NiPtP4 [P21/c]
functional: r²SCAN+rVV10
net magnetic moment: 0.00 μB per formula unit

Th3RuPt2Al3 [P-62m]
functional: r²SCAN
net magnetic moment: 0.00 μB per formula unit

MnTe [I-4m2]
functional: r²SCAN-L
net magnetic moment: 0.00 μB per formula unit

Cs3CoO4 [Pmma]
functional: r²SCAN+U
net magnetic moment: 0.00 μB per formula unit